Simulation summary

At the r²SCAN+U level, Li3Ni(CO3)(PO4) (P21/m) shows an average QTAIM charge of Li of 0.91 e, an average QTAIM charge of Ni of 1.38 e, an average QTAIM charge of C of 2.35 e, an average QTAIM charge of P of 3.87 e and an average QTAIM charge of O of -1.48 e.
At the PBEsol level, Cu$_3$Co$_2$ (#12) shows a V/N of 11 Å³ per atom.
According to r2SCAN, IrRhTi$_4$ (#123) has a C$_{abs}$/V of a small sphere in water (400–700 nm) of 11 μm²/μm³ and a C$_{abs}$/V of a small sphere in water (700–1350 nm) of 3.6 μm²/μm³.
At the HSE06 level, LaSbSiO$_6$ (#149) shows a theoretical E$_g$ (direct) of 6.08 eV, a theoretical E$_g$ (with SOC) of 5.90 eV, a crystal density of 5.65 g/cm^3 and an energy relative to competing phases of 41 meV per atom.
According to r2SCAN, Y2RuIr3Si4 (P-4m2) has an elastic shear modulus of 58.5 GPa, a Young's modulus of 159 GPa, a Poisson's ratio of 0.36, a crystal density of 9.69 g/cm^3, a bulk modulus −V(∂P/∂V) of 188 GPa and a universal anisotropy index A^U of 0.03.
At the r2SCAN level, iron ditelluride (FeTe$_2$) (#12) shows an average QTAIM charge of Fe of 0.67 e and an average QTAIM charge of Te of -0.33 e.
According to r²SCAN+rVV10, CsTl2IrBr8 (P2/m) has a total magnetic moment per atom of 0.1 Bohr magnetons per atom.
At the LAK level, Ag2O3 (Fdd2) (-1% biaxial strain in the (100) plane) shows a theoretical band-gap energy of 0.8 eV.
At the r²SCAN+U level, Fe$_2$V$_3$SbP$_6$O$_{24}$ (#1) shows an elastic stiffness constant C$_{44}$ of 53.9 GPa, an elastic stiffness constant C$_{55}$ of 56.4 GPa, an elastic stiffness constant C$_{66}$ of 54.6 GPa, an elastic stiffness constant C$_{14}$ of 0.2 GPa, an elastic stiffness constant C$_{15}$ of 10.5 GPa and an elastic stiffness constant C$_{16}$ of 1.9 GPa.
According to r²SCAN+rVV10, LuCmSe$_3$ (#63) has an electron band mass of 0.57 m0.
At the r²SCAN+rVV10 level, C$_{16}$H$_{12}$O$_2$ (#4) shows a hull distance of 189 meV per atom, an E$_{coh}$ of 5.35 eV per atom and a crystal density of 1.39 g/cm^3.
At the r²SCAN + SOC level, CB electrons in InLiSi$_2$O$_6$ (#15) shows a S at carrier concentration 1e+18 cm⁻³ and T = 900 K of -541 μV K⁻¹, a S at carrier concentration 1e+19 cm⁻³ and T = 900 K of -344 μV K⁻¹ and a S at carrier concentration 1e+20 cm⁻³ and T = 900 K of -161 μV K⁻¹.
At the r²SCAN+rVV10 level, HfCaK$_2$Se$_4$ (#10) shows a hull distance of 27 meV per atom, an E$_{coh}$ of 4.45 eV per atom, a crystal density of 4.66 g/cm^3 and a formation enthalpy with spin-orbit coupling of -1.756 eV per atom.
At the r²SCAN+rVV10 with HSE06 band edges level, a missing S atom in Sr$_4$SeS$_3$ (#12) (2d site at (0, 0.5, 0.5)) (remark: further charges may be stable) shows a (2+/+) double donor level above the valence band of 1.53 eV, a (2+/+) double donor level below the conduction band of 1.75 eV, a (+/0) donor level above the valence band of 2.77 eV and a (+/0) donor level below the conduction band of 0.50 eV.
At the r²SCAN with HSE06 band edges level, an interstitial H atom in tantalum pentoxide (Ta$_2$O$_5$) (#8) (remark: further charges may be stable) shows a (+/−) transition level above the valence band of 3.64 eV and a (+/−) transition level below the conduction band of 1.00 eV.
According to r²SCAN+rVV10 with HSE06 band edges, HfS$_2$(0001) on a Mg$_2$Ge(110) substrate has a valence band lineup (HfS$_2$ measured from Mg$_2$Ge) of -1.60 eV and a conduction band lineup (HfS$_2$ measured from Mg$_2$Ge) of -0.17 eV.
At the r2SCAN level, neutral Cu on the Al site in AlCuRh$_2$ (#123) (32-atom cell, chemical potentials of the pure elements) shows an energy of formation of 2.7 eV.
According to HSE06, C$_3$H$_5$F$_5$O$_2$S (#14) has a theoretical E$_g$ (direct) of 6.44 eV and a theoretical E$_g$ (with SOC) of 6.43 eV.
According to r²SCAN+rVV10, MoSeTe on MoS2 has an interface binding energy of 17.7 meV/Å², a vdW gap width of 3.64 Å and an interface dipole energy of -0.134 eV.
According to HSE06, the complex formed by substitutional Au and an interstitial Fe atom in silicon (Si) has a (+/0) donor level above the valence band of 0.43 eV, a (+/0) donor level below the conduction band of 0.71 eV, a (0/−) acceptor level above the valence band of 0.77 eV and a (0/−) acceptor level below the conduction band of 0.37 eV.
According to r²SCAN+rVV10, AcBr$_2$F (#160) has a hull distance of 14 meV per atom, an E$_{coh}$ of 5.05 eV per atom, a crystal density of 5.86 g/cm^3 and a formation enthalpy with spin-orbit coupling of -3.123 eV per atom.
At the r2SCAN level, CrCa$_3$N$_3$ (#63) shows a hull distance of 0.0 meV per atom, an E$_{coh}$ of 4.53 eV per atom and a crystal density of 3.30 g/cm^3.
At the r²SCAN with HSE06 band edges level, a missing P atom in magnesium silicon phosphide (MgSiP$_2$) (#33) (position 4a, x/a = 0.1, y/b = 0.15, z/c = 0.4) (remark: further charges may be stable) shows a free-to-bound emission linewidth at 300 K (electron capture in charge state +1) of 0.30 eV.
According to CHGNet 0.3.0+D3(BJ) (machine-learned potential), Ga$_3$InP$_4$ (#6) has a V/N of 21 Å³ per atom.
At the HSE06 level, the complex formed by In at the Hf position and Nb at the Hf position in baddeleyite-type hafnium oxide shows a (+/0) donor level above the valence band of 0.38 eV, a (+/0) donor level below the conduction band of 5.31 eV, a (0/−) acceptor level above the valence band of 4.00 eV, a (0/−) acceptor level below the conduction band of 1.69 eV, a (−/2−) double acceptor level above the valence band of 4.81 eV and a (−/2−) double acceptor level below the conduction band of 0.88 eV.
At the r2SCAN level, orthorhombic samarium iron cobalt boride SmFe2Co2B (Cmm2, no. 35) shows a minimum swap energy ΔE$_{swap}$ over pairs of unlike atoms of -0.04 eV.
According to r2SCAN, lithium barium hydride (LiBaH$_3$) (#221) has a bulk modulus K of 39 GPa.
According to r2SCAN, CoMnGe (#129) has a partial DOS of Mn 3d states at E$_F$ per eV and Mn atom of 0.49, a partial DOS of Co 3d states at E$_F$ per eV and Co atom of 0.48, a partial DOS of Ge 4s states at E$_F$ per eV and Ge atom of 0.027 and a partial DOS of Ge 4p states at E$_F$ per eV and Ge atom of 0.27.
According to r²SCAN+U, FeCaO$_2$Cl (#12) (T/K = 300) has an ω at 50% κ$_{ph}$ accumulation (100 nm grains) of 91 cm^-1 and an ω at 90% κ$_{ph}$ accumulation (100 nm grains) of 281 cm^-1.
According to r2SCAN, MnLi$_{15}$O$_7$N (#6) (remark: without LO-TO splitting) has a highest-frequency Γ mode without LO–TO splitting of 697 cm^-1.
According to r²SCAN+U, SnCr$_3$Na$_3$O$_8$ (#166) has a total magnetic moment per atom of 0.0 Bohr magnetons per atom.
At the r²SCAN+rVV10 level, the Pd$_4$Se(001)/MgSb$_2$O$_6$(001) interface (remark: this method failed a lab check: work of separation) shows an interface separation energy of 2.07 J/m².